First-principles data

As2Ce2O2PdTi in No. 115; r²SCAN; E_form: -2.2 eV atom⁻¹
WCrB2 in I41md; r²SCAN; orbital-resolved DOS at EF for W 5d (eV⁻¹ per W atom): 0.47; orbital-resolved DOS at EF for Cr 3d (eV⁻¹ per Cr atom): 1.11; orbital-resolved DOS at EF for B 2p (eV⁻¹ per B atom): 0.096
A15 GaNb3, neutral missing niobium atom (V_Nb), Nb-rich; r²SCAN; formation energy before relaxation: 2.08 eV; change in net magnetic moment: 0.0 μ_B
rhombohedral BaO3Ti; DD-RSH-CAM with spin-orbit coupling; calculated band-gap energy: 5.0 eV; vs experiment: BaO3Ti (P4mm): band gap = 3.25 eV
Ba3O11Te4 in No. 2; r²SCAN; ν of the strongest IR band: 548 cm⁻¹; intensity of the strongest infrared line: 1576 km/mol; ΣI_IR: 10932 km/mol; frequency of the highest polar LO mode: 790 cm⁻¹
MoCo2 in Immm, +1% biaxial strain in the (001) plane; PET-OMat-S (machine-learned potential); average volume per atom: 12 Å³/atom
Cl2H8N2O2Pt in No. 11; r²SCAN with spin–orbit coupling; magnitude of the valence-band spin splitting: 0.00 meV; VB spin-splitting coefficient α: 0.00 eV Å; spin splitting of the conduction band: 0.00 meV; spin-splitting coefficient αCB: 0.00 eV Å
zinc-blende MgSe, -1.2% biaxial strain in the (111) plane; PBEsol+D3(BJ); calculated band-gap energy: 2.7 eV; vs experiment: unstrained MgSe (zinc blende, F-43m): band gap = 4.05 eV (300 K)
AlIn3Sb4 in No. 121, (101) surface plane, terminated by a half-occupied layer of Sb over In; r²SCAN+rVV10; average surface energy: 0.72 J/m^2; mean tensile surface stress averaged over in-plane directions: 1.1 N/m
AsCo7 in No. 225; r²SCAN; maximum on-site magnetic moment: 1.90 μ_B; magnetisation μ0M: 1.56 T; spin polarization ratio at the Fermi energy (absolute value): 56 %; E(lowest non-FM order) − E(FM): 81 meV per magnetic atom
amorphous indium silicon aluminum oxide (In0.83Si0.09Al0.08O1.545); r²SCAN+rVV10 (remark: a learned potential made the glass); mass density ρm: 6.300 g/cm^3; modulus of elasticity in tension: 109.249 GPa; average cation coordination: 5.426; average bond length d_avg: 2.104 Å; ΔE_form: -2.022 eV atom⁻¹
Mo2Mn3Si in R-3m; r²SCAN; calculated band-gap energy: 0.0 eV